Simulation summary

r²SCAN run on Cd4Sb2O9 (P-3c1) finished: volume per atom = 13.1 Å^3/atom
HSE06 run on Mg3Ta6O11 (P-3m1) finished: ε_∞ = 5.79, n = 2.41, double refraction = 0.380, reflectance R (hν < E_g) = 0.170, α_el = 34.7 Å³ per formula unit
r²SCAN run on Mg2Pt3In (P-3m1) finished: ε_2^inter(3 eV) = 8.5, ε_2^inter(5 eV) = 5.8
r²SCAN run on La4AgIn12 (Im-3m) finished: volume per atom = 26.5 Å^3/atom
r²SCAN run on ScTiNi4 (F-43m) finished: plasma frequency = 3.25 eV, root-mean-square Fermi velocity = 2.51 ×10⁵ m/s, product of electrical resistivity ρ and carrier mean free path λ = 12.7 ×10⁻¹⁶ Ω m²
MACE-MPA-0 (machine-learned potential) run on Ni2SnSb (P-6m2), +2.4% biaxial strain in the (0001) plane, other dimensions held finished: energy relative to the unstrained structure = 14.90 meV/atom, average in-plane normal stress (+ tensile, − compressive) = 5.282 GPa
r²SCAN run on Zr2CuSi2 (C2/m) finished: per-atom electron population of the occupied Zr(4d) states = 3.2, centre of gravity of the occupied Zr 4d states with respect to the Fermi energy = -2.18 eV, per-atom electron population of the occupied Cu(3d) states = 9.6, centre of gravity of the occupied Cu 3d states with respect to the Fermi energy = -4.05 eV, per-atom electron population of the occupied Si(3p) states = 3.1, centre of gravity of the occupied Si 3p states with respect to the Fermi energy = -3.51 eV
r²SCAN run on Sr2Pd6Sn (C2/m) finished: d_NN(Pd–Sn) = 2.63 angstrom, d_NN(Sr–Pd) = 3.05 angstrom
HSE06 run on Ge3Sb4O12 (I-43d) finished: ε_∞ = 3.69, n = 1.92, double refraction = 0.000, reflectance R (hν < E_g) = 0.099, α_el = 33.1 Å³ per formula unit
r²SCAN run on La5Ge2Sb (I4/mcm) finished: bulk modulus = 48 GPa
r²SCAN run on Sc2Co2CuZn5 (P4/mbm) finished: magnetization M = 0.00 Bohr magnetons per atom
HSE06 run on ScF3 (Pm-3m), point defect Sc(i) finished: (3+/2+) defect level above the top of the valence band = 5.96 eV, (3+/2+) defect level below the bottom of the conduction band = 2.83 eV
HISS run on YScCTe (P-6m2), on the lattice of YScCSe finished: DOS within ~0.2 eV of E_F = 0.079 states/eV per atom
r²SCAN run on LaScPt2Cu (I-4m2) finished: average interband ε₂ between 800 and 2500 nm = 37
r²SCAN run on Y3InN2 (P6_3/mmc) finished: plasma frequency = 3.88 eV, root-mean-square Fermi velocity = 5.75 ×10⁵ m/s, product of electrical resistivity ρ and carrier mean free path λ = 19.6 ×10⁻¹⁶ Ω m², ω_p,min = 1.08 eV, maximum plasma frequency = 4.69 eV, resistivity scaling figure of merit ρλ for the best axis = 13.5 ×10⁻¹⁶ Ω m²
r²SCAN run on YPd2In3 (Immm) finished: d_NN(Pd–In) = 2.67 angstrom, d_NN(Y–Pd) = 3.03 angstrom
r²SCAN run on LiTaO2F2 (P2_1/c) finished: E above hull = 7 meV/atom, atomization energy per atom = 6.07 eV atom⁻¹, volumetric mass density = 6.31 g/cc, heat of formation with spin-orbit effects included = -3.236 eV atom⁻¹
r²SCAN run on ErMo2Al4 (I4/mmm) finished: average Bader volume of Er = 15.9 Å^3, average Bader volume of Mo = 21.7 Å^3, average Bader volume of Al = 15.0 Å^3
r2SCAN+U+rVV10 run on K2Mn3Br8 (C2/m) finished: average Bader volume of K = 21.6 Å^3, average Bader volume of Mn = 12.4 Å^3, average Bader volume of Br = 38.0 Å^3
rVV10 run on TiSn3S8 (P3m1), point defect Cl(S) (site 7 of 8), 1 in 24 (remark: doubtful: the moment doesn't fit the electron count, so bands are partly filled on this k-mesh) finished: net spin magnetic moment per cell = 0.546 μB, maximum site-projected spin moment = 0.060 μB
r²SCAN run on Sc2ZrZnN (P4/mmm), (100) surface, ending in ScZn over ScZrN and, on the other side, ending in ScZrN over ScZn finished: average surface energy of the two slab faces = 1.55 J/m^2, half the trace of the mean surface stress tensor (tensile positive) = 1.4 N/m
rev-vdW-DF2 run on Mn2Fe5Pd3 (P2/m) (remark: doubtful) finished: magnetization M = 0.91 Bohr magnetons per atom
r²SCAN run on Li4RhSiO6 (C2) finished: E above hull = 47 meV/atom, atomization energy per atom = 4.90 eV atom⁻¹, volumetric mass density = 4.25 g/cc
r²SCAN run on Y3MgIr2 (P4/mmm) finished: mean Bader effective charge Q_B of Y = 1.55 e, mean Bader effective charge Q_B of Mg = -0.40 e, mean Bader effective charge Q_B of Ir = -2.13 e
r²SCAN run on Sr2AuGa3Al4 (P-4m2) finished: N(E_F) = 0.25 per eV per atom
r2SCAN+U+rVV10 run on PbInVCl6 (P312) finished: saturation magnetisation μ_0M_s = 0.088 T
r²SCAN run on Y4MgZnAl2 (R-3m) finished: mean Bader effective charge Q_B of Y = 1.33 e, mean Bader effective charge Q_B of Mg = 0.82 e, mean Bader effective charge Q_B of Zn = -1.37 e, mean Bader effective charge Q_B of Al = -2.38 e
a search for surface states (r2SCAN) run on Ba3Lu4O9 (R3) (remark: a learned potential puts a cut that couldn't be used 0.43 J/m² lower) finished: calculated band gap narrowing due to unoccupied surface states = 0.53 eV, calculated extension of filled surface states into the gap from the valence band edge = 0.22 eV, calculated total in-gap energy width of surface states = 0.75 eV
r2SCAN+rVV10 run on NaLi2AcBi2 (P-3m1) finished: 298 K rms displacement ⟨u_c²⟩^(1/2) of bismuth atoms = 0.100 angstrom, √⟨u_⊥c²⟩ of Bi at 298 K = 0.093 angstrom
r²SCAN run on TaNb12Sb3 (Pmmm) finished: Fermi-level DOS projected onto Ta 5d orbitals (per eV per Ta atom) = 0.36, Fermi-level DOS projected onto Nb 4d orbitals (per eV per Nb atom) = 0.59, Fermi-level DOS projected onto Sb 5s orbitals (per eV per Sb atom) = 0.015, Fermi-level DOS projected onto Sb 5p orbitals (per eV per Sb atom) = 0.062
r2SCAN+U run on Ba3Cu2RuO9 (C2/m) finished: mean Bader effective charge Q_B of Ba = 1.61 e, mean Bader effective charge Q_B of Cu = 1.28 e, mean Bader effective charge Q_B of Ru = 2.29 e, mean Bader effective charge Q_B of O = -1.08 e
r²SCAN run on AgRuO3 (R-3c) finished: largest sphere-integrated spin magnetic moment = 1.35 μB, min E(other magnetic orders) − min E(altermagnetic orders) = -98 meV per magnetic atom